Within DFT-r2SCAN, Hf2Co2Ir2InGa (space group P-4m2, no. 115) is found to have a log moment slope with log volume of 1.01 and a hydrostatic bulk modulus of 190 GPa.
Sc3CBi (space group Cmmm, no. 65) was studied in DFT-r2SCAN, where its volume equals 19.5 Å³/atom.